Simulation summary

| Crystal | Space group | System | Method | Remark | Result |
|---|---|---|---|---|---|
| CsCdAs(100) surface | P4/nmm | 11.5 Å film | HSE06 | - | surface electron affinity χ 2.40 eV |
| trigonal La2O2S(01-11) on cubic Si(100) | - | - | r2SCAN+rVV10 with HSE06 band edges | - | VBO (film relative to the substrate) -2.55 eV; CBO (film relative to the substrate) 0.415 eV |
| VGa | P4/mmm | - | r²SCAN | - | Re(ε) at 633 nm 12; ε2 at 633 nm 20 |
| Li2ZnGeO4 | Pmn21 | - | r²SCAN | signs depend on the cell's orientation | d33 coefficient for second-harmonic generation 1.37 pm/V; d32 coefficient for second-harmonic generation -0.36 pm/V; d31 coefficient for second-harmonic generation -0.20 pm/V |